CsPbBiBr6 (Pc) | r2SCAN+rVV10 | density ρ: 5.36 g cm⁻³ | cohesion energy: 2.89 eV per atom
natroxalate (C₂Na₂O₄) | r2SCAN+rVV10 | density ρ: 2.45 g cm⁻³ | energy relative to competing phases: 19 meV atom⁻¹ | cohesion energy: 5.31 eV per atom
Cr₂O₆Te (P4₂/mnm, No. 136) | r2SCAN+rVV10 | density ρ: 5.85 g cm⁻³ | energy relative to competing phases: -82 meV atom⁻¹ | cohesion energy: 4.96 eV per atom
InS₄SiTl (I222, No. 23) | r2SCAN+rVV10 | density ρ: 4.27 g cm⁻³ | energy relative to competing phases: 25 meV atom⁻¹ | cohesion energy: 3.88 eV per atom; vs experimental value: InS4SiTl (orthorhombic): density = 4.34 g/cm³ (calculated from lattice parameters)
Cs₄I₂Pt (Imma, No. 74) | DFT-PBE | density ρ: 3.48 g cm⁻³ | cohesion energy: 2.45 eV per atom
CuKTe (P4/nmm, No. 129) | DFT-r2SCAN | density ρ: 4.69 g cm⁻³ | energy relative to competing phases: 80 meV atom⁻¹ | cohesion energy: 2.96 eV per atom
B20-type GeRh | DFT-r2SCAN | density ρ: 9.87 g cm⁻³ | energy relative to competing phases: 66 meV atom⁻¹ | cohesion energy: 5.15 eV per atom | density of states at the Fermi energy: 0.15 per eV per atom; vs experimental value: GeRh (Pnma): density = 9.7 g/cm³ (calculated from X-ray cell)
CoCuKS₂ (I4̄m2, No. 119) | DFT-r2SCAN | density ρ: 3.83 g cm⁻³ | energy relative to competing phases: -6 meV atom⁻¹ | cohesion energy: 3.82 eV per atom
CuF₄Na₂ (P2₁/c, No. 14) | r2SCAN+rVV10 | density ρ: 3.74 g cm⁻³ | energy relative to competing phases: -16 meV atom⁻¹ | cohesion energy: 3.96 eV per atom
Th3Ru (C2/m) | DFT-r2SCAN | density ρ: 11.81 g cm⁻³ | energy relative to competing phases: 61 meV atom⁻¹ | cohesion energy: 6.32 eV per atom | density of states at the Fermi energy: 1.06 per eV per atom
Cd₂CsSe₃ (C2/m, No. 12), no spin | r2SCAN+rVV10 | density ρ: 4.83 g cm⁻³ | cohesion energy: 2.74 eV per atom
LaLiO₄Ti (P4/nmm, No. 129) | DFT-PBE | density ρ: 4.88 g cm⁻³ | energy relative to competing phases: 26 meV atom⁻¹ | cohesion energy: 6.42 eV per atom
Ga₄ScV₂ (I4/mmm, No. 139) | DFT-PBE | density ρ: 6.44 g cm⁻³ | energy relative to competing phases: -43 meV atom⁻¹ | cohesion energy: 4.03 eV per atom | density of states at the Fermi energy: 0.50 per eV per atom
F₂HKZn (P4/mmm, No. 123) | DFT-r2SCAN | density ρ: 3.81 g cm⁻³ | energy relative to competing phases: 64 meV atom⁻¹ | cohesion energy: 3.23 eV per atom
La₄Lu (R3̄m, No. 166) | r2SCAN+rVV10 | density ρ: 6.86 g cm⁻³ | energy relative to competing phases: 24 meV atom⁻¹ | cohesion energy: 4.28 eV per atom | density of states at the Fermi energy: 1.18 per eV per atom
CrCsF₆V (Imma, No. 74) | DFT-r2SCAN | density ρ: 4.10 g cm⁻³ | energy relative to competing phases: -2 meV atom⁻¹ | cohesion energy: 4.73 eV per atom | density of states at the Fermi energy: 0.31 per eV per atom
YCuGe2 (Cmcm) | DFT-r2SCAN | density ρ: 6.73 g cm⁻³ | energy relative to competing phases: 45 meV atom⁻¹ | cohesion energy: 4.50 eV per atom | density of states at the Fermi energy: 0.21 per eV per atom
Fe₇Rh (P4/mmm, No. 123) | DFT-r2SCAN | density ρ: 8.41 g cm⁻³ | energy relative to competing phases: 6 meV atom⁻¹ | cohesion energy: 4.84 eV per atom | density of states at the Fermi energy: 0.63 per eV per atom
AlNZr₃ (Cmcm, No. 63) | DFT-r2SCAN | density ρ: 5.97 g cm⁻³ | energy relative to competing phases: -44 meV atom⁻¹ | cohesion energy: 6.19 eV per atom | density of states at the Fermi energy: 0.51 per eV per atom
GdNO₃W (P1, No. 1) | r2SCAN+rVV10 | density ρ: 8.77 g cm⁻³ | energy relative to competing phases: 36 meV atom⁻¹ | cohesion energy: 6.91 eV per atom
monoclinic NaS₂Sb (C2/c, No. 15) | r2SCAN+rVV10 | density ρ: 3.67 g cm⁻³ | energy relative to competing phases: -59 meV atom⁻¹ | cohesion energy: 3.33 eV per atom; vs experimental value: NaS2Sb (β, NaCl type, high-temperature modification, Fm-3m): density = 3.54 g/cm³ (directly measured, not X-ray density)
CsBSe2 (C2/c) | DFT-r2SCAN | density ρ: 4.18 g cm⁻³ | energy relative to competing phases: 25 meV atom⁻¹ | cohesion energy: 3.77 eV per atom
MgO₃Re (R3̄, No. 148) | DFT-r2SCAN | density ρ: 8.27 g cm⁻³ | energy relative to competing phases: 106 meV atom⁻¹ | cohesion energy: 5.62 eV per atom
YCuZnP2 (P3m1) | DFT-r2SCAN | density ρ: 5.25 g cm⁻³ | energy relative to competing phases: -30 meV atom⁻¹ | cohesion energy: 4.17 eV per atom